First-principles data

Calculations on cotunnite-type BaH2 with DFT (r2SCAN) yield a compression modulus of 31 GPa.
With DFT (r2SCAN), we obtain for FeAsP [Pmn21] (calculated at 600 K) a 100 × F_cubic/F_harmonic at classical thermal displacements of 16, a 4ph percentage of the scattering rate of heat-carrying modes of 8 and a wave-like tunneling share of κL in percent of 1.
Calculations on CdGeP2 chalcopyrite (+4.5% (001) biaxial strain, out-of-plane dimension fixed) with CHGNet 0.3.0 (machine-learned potential) yield a strain energy of 28.55 meV per atom and a mean in-plane normal stress in the tension-positive convention of 4.137 GPa.
Calculations on La3Ni2Pt7 [R-3m] with r²SCAN with spin–orbit coupling yield a total spin magnetisation (μ₀M_spin) of 0.07 T.
Calculations on the (010) face of AlAsO4 [P2/c] with HSE06, with the vacuum from r²SCAN yield a surface HSE06-calculated ionization energy (IE) of 10.11 eV and a surface EA (HSE06) of 5.43 eV.
With DFT (r2SCAN), we obtain for Sr3ScIrO6 [R-3c] a second-order elastic constant C11 of 207 GPa, a second-order elastic constant C12 of 82.9 GPa, a second-order elastic constant C13 of 70.8 GPa, a second-order elastic constant C33 of 269 GPa, a second-order elastic constant C44 of 64.9 GPa and a second-order elastic constant C14 of 10.7 GPa.
With DFT (r2SCAN), we obtain for Sc2IrGa [Fm-3m] an imaginary part of the interband dielectric function at 0.5 eV of 32, an imaginary part of the interband dielectric function at 0.75 eV of 39, an imaginary part of the interband dielectric function at 1 eV of 40, an imaginary part of the interband dielectric function at 1.25 eV of 27, an imaginary part of the interband dielectric function at 1.5 eV of 16 and an imaginary part of the interband dielectric function at 2 eV of 7.5.
Calculations on hole carriers in KAuF6 [R-3m] with r²SCAN with spin–orbit coupling (remark: The holes are so heavy that they may hop rather than move in bands, which the calculation assumes) yield a Seebeck coefficient at 900 K and a carrier concentration of 1e+18 cm⁻³ of 845 μV/K, a Seebeck coefficient at 900 K and a carrier concentration of 1e+19 cm⁻³ of 646 μV/K, a Seebeck coefficient at 900 K and a carrier concentration of 1e+20 cm⁻³ of 448 μV/K and a Seebeck coefficient at 900 K and a carrier concentration of 1e+21 cm⁻³ of 245 μV/K.
Calculations on Ba3Al2N4 [Pnna] (calculated at 300 K) with DFT (r2SCAN) yield a phonon thermal conductivity of 3.0 W/mK, a κ_lat without phonon-isotope scattering of 3.0 W/mK, a lattice thermal conductivity at a grain size of 100 nm of 2.6 W/mK, a thermal diffusivity α (lattice only) of 1.6 mm²/s, a heat capacity at constant volume (Cv) of 1.87 MJ/(m³ K) and a heat-capacity-weighted anharmonic phonon linewidth as a percentage of frequency of 2.0.
With DFT (r2SCAN), we obtain for HfTaNiSi2 [C2/m] a second-order elastic constant C11 of 365 GPa, a second-order elastic constant C12 of 142 GPa, a second-order elastic constant C13 of 109 GPa, a second-order elastic constant C22 of 297 GPa, a second-order elastic constant C23 of 158 GPa and a second-order elastic constant C33 of 340 GPa.
With DFT (r2SCAN), we obtain for Sr4ZnO5 [Cmcm] a magnetic moment per atom of 0.00 μ_B/atom.
Calculations on Lu2Ru3Si5 [P4/mnc] with DFT (r2SCAN) yield an electric field gradient Vzz at Lu of 12.8 ×10²¹ V/m², a quadrupole asymmetry parameter for lutetium of 0.32, an absolute value of the nuclear quadrupole coupling constant of lutetium of 1083 MHz and a highest Lu NQR frequency of 230 MHz.
With DFT (r2SCAN), we obtain for EuAt2·2H2O [C2/c] a formation energy relative to the convex hull of 3 meV per atom, a volumetric mass density of 6.14 g/cm³ and a ΔEf with SOC of -1.198 eV atom⁻¹.
Calculations on Sm2Bi2Ti3O12 [I4/mmm] with DFT (r2SCAN) (remark: 4f levels left out) yield a formation energy relative to the convex hull of 35 meV per atom, a volumetric mass density of 7.45 g/cm³ and a ΔEf with SOC of -2.903 eV atom⁻¹.
Calculations on the (10-11) face of CaMg6Zn6 [P6/mmm] (8.4 Å thick layer) with DFT (r2SCAN) (remark: doubtful) yield a density of states N(E) averaged over approximately EF ± 0.2 eV of 0.373 states/eV per atom.
With isotropic Eliashberg theory in r²SCAN, we obtain for Y2Ge [Cmcm] (spin-orbit: if heavy) a Tc (isotropic Migdal–Eliashberg) of 0.0 K.
With DFT (r2SCAN), we obtain for Ca2Y2Pd3 [R-3m] a bare plasma frequency ωpl of 3.40 eV, a root mean square (RMS) electron velocity on the Fermi surface of 3.55 ×10⁵ m/s, a bulk resistivity × electron mean free path of 16.7 ×10⁻¹⁶ Ω m², a min. plasma freq. of 2.96 eV, a maximum plasma frequency of 3.60 eV and a resistivity scaling figure of merit ρλ for the best axis of 15.1 ×10⁻¹⁶ Ω m².
Calculations on F on O's site in BaIn2O4 [P21/c] (site 4e at 0.09 0.69 0.45) with r²SCAN with HSE06 band edges (remark: further charges may be stable) yield a (+1/0) CTL above the VBM of 2.70 eV and a (+1/0) CTL below the CBM of 0.01 eV.
Calculations on Li3PaGe2Se6 [C2/m] with DFT (r2SCAN) yield a Pa 6d orbital occupancy per atom of 2.8, a Pa 5f orbital occupancy per atom of 1.6, an occupied Pa 5f band center relative to the valence band maximum of -1.54 eV, a Ge 4s orbital occupancy per atom of 1.9, an occupied Ge 4s band center relative to the valence band maximum of -6.35 eV and a Ge 4p orbital occupancy per atom of 1.8.
Calculations on Ag2FeScO4 [P-3m1] with r²SCAN+U yield a magnetic moment per atom of 0.00 μ_B/atom.
With r²SCAN+U, we obtain for CuMn(CO3)2 [C2/m] a formation energy of -1.47 eV atom⁻¹.
Calculations on SmYS2Br2 [Pmm2] with hybrid DFT (HSE06) (remark: 4f levels left out) yield a calculated minimum direct band gap of 3.75 eV.
Calculations on holes in Y3InC [Pm-3m] with r²SCAN with spin–orbit coupling (remark: The undoped crystal's own electrons and holes change the coefficient by 10 μV/K or more up to 10²⁰ per cm³ at 300 K, up to 10²⁰ at 600 K and up to 10²¹ at 900 K, and the second set's often at heavier doping and lower temperature too. Those values, of which some even have their sign reversed, hang on the overlap, and on giving electrons and holes the same relaxation time. r2SCAN can close a real gap. HSE06 gives these bands no gap) yield a Seebeck coefficient at room temperature and a carrier concentration of 1e+18 cm⁻³ of -41 μV/K, a Seebeck coefficient at room temperature and a carrier concentration of 1e+19 cm⁻³ of -38 μV/K, a Seebeck coefficient at room temperature and a carrier concentration of 1e+20 cm⁻³ of 8 μV/K and a Seebeck coefficient at room temperature and a carrier concentration of 1e+21 cm⁻³ of 55 μV/K.
Calculations on SrScS2F [P4/mmm] with DFT (r2SCAN) yield a band gap Eg neglecting spin-orbit coupling (r2SCAN) of 1.58 eV.